Task: estimate the DFT (r2SCAN) result for LaCu (Cmcm).
Answer: Drude plasma frequency 3.50 eV, rms band velocity at the Fermi level 3.97 ×10⁵ m/s, ρλ 17.1 ×10⁻¹⁶ Ω m², lowest plasma frequency ωp 3.01 eV, maximum plasma frequency 3.74 eV and resistivity scaling figure of merit ρλ for the best axis 15.1 ×10⁻¹⁶ Ω m²

Task: estimate the DFT (r2SCAN) result for CoMgSc3 (#11).
Answer: Drude plasma frequency 1.83 eV, rms band velocity at the Fermi level 1.93 ×10⁵ m/s, ρλ 31.0 ×10⁻¹⁶ Ω m², lowest plasma frequency ωp 1.64 eV, maximum plasma frequency 1.96 eV and resistivity scaling figure of merit ρλ for the best axis 26.3 ×10⁻¹⁶ Ω m²

Task: estimate the DFT (r2SCAN) result for La2Pd5Sb3 (Cmc21).
Answer: Drude plasma frequency 2.41 eV, rms band velocity at the Fermi level 3.36 ×10⁵ m/s, ρλ 32.9 ×10⁻¹⁶ Ω m², lowest plasma frequency ωp 1.29 eV, maximum plasma frequency 3.48 eV and resistivity scaling figure of merit ρλ for the best axis 17.1 ×10⁻¹⁶ Ω m²

Task: estimate the DFT (r2SCAN) result for Pt3RhMg4 (#123).
Answer: Drude plasma frequency 5.05 eV, rms band velocity at the Fermi level 6.92 ×10⁵ m/s, ρλ 15.5 ×10⁻¹⁶ Ω m², lowest plasma frequency ωp 4.86 eV, maximum plasma frequency 5.14 eV and resistivity scaling figure of merit ρλ for the best axis 13.4 ×10⁻¹⁶ Ω m²

Q: What does DFT (r2SCAN) give for W7Co6 (R-3m)?
A: The Drude plasma frequency is 2.45 eV, the rms band velocity at the Fermi level is 1.83 ×10⁵ m/s, the ρλ is 16.7 ×10⁻¹⁶ Ω m², the lowest plasma frequency ωp is 1.98 eV, the maximum plasma frequency is 2.66 eV and the resistivity scaling figure of merit ρλ for the best axis is 14.2 ×10⁻¹⁶ Ω m².

Q: What does DFT (r2SCAN) give for Mg (magnesium) (#166)?
A: The Drude plasma frequency is 7.43 eV, the rms band velocity at the Fermi level is 11.3 ×10⁵ m/s, the ρλ is 10.6 ×10⁻¹⁶ Ω m², the lowest plasma frequency ωp is 7.20 eV, the maximum plasma frequency is 7.87 eV and the resistivity scaling figure of merit ρλ for the best axis is 9.76 ×10⁻¹⁶ Ω m².

Task: estimate the DFT (r2SCAN) result for AuCuMgLa (#216).
Answer: Drude plasma frequency 5.12 eV, rms band velocity at the Fermi level 4.87 ×10⁵ m/s and ρλ 10.2 ×10⁻¹⁶ Ω m²

Task: estimate the DFT (r2SCAN) result for NiFeGe4 (#140).
Answer: Drude plasma frequency 2.84 eV, rms band velocity at the Fermi level 3.74 ×10⁵ m/s, ρλ 25.5 ×10⁻¹⁶ Ω m², lowest plasma frequency ωp 2.80 eV, maximum plasma frequency 2.91 eV and resistivity scaling figure of merit ρλ for the best axis 25.5 ×10⁻¹⁶ Ω m²

Task: estimate the DFT (r2SCAN) result for Au5Pd6Zr (#65).
Answer: Drude plasma frequency 4.22 eV, rms band velocity at the Fermi level 5.70 ×10⁵ m/s, ρλ 17.2 ×10⁻¹⁶ Ω m², lowest plasma frequency ωp 4.07 eV, maximum plasma frequency 4.49 eV and resistivity scaling figure of merit ρλ for the best axis 16.2 ×10⁻¹⁶ Ω m²

Q: What does DFT (r2SCAN) give for IrNi4Ti (#12)?
A: The Drude plasma frequency is 3.85 eV, the rms band velocity at the Fermi level is 2.87 ×10⁵ m/s, the ρλ is 10.3 ×10⁻¹⁶ Ω m², the lowest plasma frequency ωp is 3.18 eV, the maximum plasma frequency is 4.16 eV and the resistivity scaling figure of merit ρλ for the best axis is 8.91 ×10⁻¹⁶ Ω m².

Task: estimate the DFT (r2SCAN) result for Sc2Cu6Al (P-3m1).
Answer: Drude plasma frequency 4.34 eV, rms band velocity at the Fermi level 4.87 ×10⁵ m/s, ρλ 14.4 ×10⁻¹⁶ Ω m², lowest plasma frequency ωp 4.20 eV, maximum plasma frequency 4.61 eV and resistivity scaling figure of merit ρλ for the best axis 13.0 ×10⁻¹⁶ Ω m²

Task: estimate the DFT (r2SCAN) result for Pb7Tl2 (#162).
Answer: Drude plasma frequency 7.29 eV, rms band velocity at the Fermi level 11.3 ×10⁵ m/s, ρλ 10.8 ×10⁻¹⁶ Ω m², lowest plasma frequency ωp 7.20 eV, maximum plasma frequency 7.33 eV and resistivity scaling figure of merit ρλ for the best axis 10.7 ×10⁻¹⁶ Ω m²